Simulation summary

We ran r²SCAN with spin–orbit coupling on trigonal Co1 Fe4 Ir7 (space group No. 164) and found that its local orbital moment on Co for spin quantisation along the c axis is 0.104 Bohr magnetons.